Computed values

With DFT-r2SCAN, we obtain for tetragonal Pt4 Ta1 Ti1 Zn2 (P4/mmm) (remark: the magnetic order is undecided) a magnetic moment of 0.74 μB/formula unit.

Calculations on Mn2RuCoGe2 (P-6m2) with optB88-vdW (remark: another spin order may be lower) yield a magnetic moment of 5.55 μB/formula unit.

Calculations on Co2PdNb4S12 (C2/m) with DFT-r2SCAN yield a magnetic moment of 0.00 μB/formula unit.

Calculations on cubic Au2 Ga1 Mn1 (Fm-3m) with optPBE-vdW (remark: another spin order may be lower) yield a magnetic moment of 3.86 μB/formula unit.

With DFT-PBEsol, we obtain for trigonal Co6 Ge3 Si3 Ti1 (P3m1) a magnetic moment of 0.00 μB/formula unit.

With r2SCAN+D4, we obtain for triclinic As1 Cl4 H2 P1 (P1) a magnetic moment of 0.00 μB/formula unit.

With DFT-r2SCAN, we obtain for Li2V6O13 (C2/m) a magnetic moment of 6.00 μB/formula unit.

With DFT-r2SCAN, we obtain for tetragonal Co8 Nb1 Ti6 V1 (I4/mmm) (remark: doubtful: the run may have ended in a false, metastable or unconverged electronic or spin state; another spin order may be lower) a magnetic moment of 6.42 μB/formula unit.

Calculations on trigonal Ba1 Bi2 Mg2 (P-3m1) with r2SCAN+rVV10 yield a magnetic moment of 0.00 μB/formula unit.

With DFT-r2SCAN, we obtain for monoclinic Cu1 Nb1 O3 (C2/m) a magnetic moment of 0.00 μB/formula unit.

With DFT-r2SCAN, we obtain for Zn4In2O7 (P63/mmc) a magnetic moment of 0.00 μB/formula unit.

With optB88-vdW, we obtain for monoclinic Br1 Cl1 Se2 V2 (Pm) (remark: another spin order may be lower) a magnetic moment of 4.00 μB/formula unit.

With DFT-r2SCAN, we obtain for tetragonal Co2 Ga1 Ir2 Ti2 Zn1 (P-4m2) (remark: other calculations of this phase find no net moment) a magnetic moment of 1.18 μB/formula unit.

Calculations on hexagonal Cd5 Cs1 Tl4 (P6mm) with DFT-r2SCAN yield a magnetic moment of 0.00 μB/formula unit.

Calculations on Sn3O4 (P21/c) with DFT-HSE06 yield a magnetic moment of 0.00 μB/formula unit.

Calculations on tetragonal Al1 Li1 Na2 P2 (P-4m2) with DFT-r2SCAN yield a magnetic moment of 0.00 μB/formula unit.

Calculations on monoclinic Co4 In6 Y1 (C2) with DFT-r2SCAN yield a magnetic moment of 0.00 μB/formula unit.

With DFT-r2SCAN, we obtain for tetragonal As1 Be1 Na1 O4 (I-4) a magnetic moment of 0.00 μB/formula unit.

Calculations on rhombohedral Er1 I6 K2 Rb1 (R3) with DFT-PBEsol (remark: another spin order may be lower) yield a magnetic moment of 3.0 μB/formula unit.

Calculations on Al2TiO5 (P-1) with r2SCAN+rVV10 yield a magnetic moment of 0.00 μB/formula unit.

Calculations on orthorhombic Al1 Cr1 S4 V1 (Imma) with DFT-r2SCAN yield a magnetic moment of 0.00 μB/formula unit.

With r2SCAN+U, we obtain for monoclinic O4 Ti1 V1 (Cm) a magnetic moment of 1.00 μB/formula unit.

Calculations on monoclinic Co1 K1 S2 (C2/c) with DFT-r2SCAN yield a magnetic moment of 1.0 μB/formula unit.

With r2SCAN+rVV10, we obtain for monoclinic S1 Se1 Sn2 (P2<sub>1</sub>/m) a magnetic moment of 0.00 μB/formula unit.

Calculations on hexagonal Al2 B6 Sc1 (P6/mmm) with DFT-r2SCAN yield a magnetic moment of 0.00 μB/formula unit.

With DFT-r2SCAN, we obtain for Fe3CoGa (Cm) a magnetic moment of 9.53 μB/formula unit.

With r2SCAN+rVV10, we obtain for monoclinic Br6 Cd1 Cs2 Sr1 (P2<sub>1</sub>/c) a magnetic moment of 0.00 μB/formula unit.

With DFT-r2SCAN, we obtain for orthorhombic B1 Si1 U2 (Pmn2<sub>1</sub>) a magnetic moment of 0.00 μB/formula unit.

With DFT-r2SCAN, we obtain for orthorhombic Au1 Ni14 Rh1 (Amm2) a magnetic moment of 11.15 μB/formula unit.

With r2SCAN+rVV10, we obtain for tetragonal Ba3 S5 Sn1 (P4/ncc) a magnetic moment of 0.00 μB/formula unit.

With DFT (LDA), we obtain for orthorhombic Fe3 Ge8 Re1 (C222) (remark: another spin order may be lower) a magnetic moment of 3.39 μB/formula unit.

Calculations on FeSi-type manganese monosilicide with LDA (VWN) yield a magnetic moment of 0.80 μB/formula unit.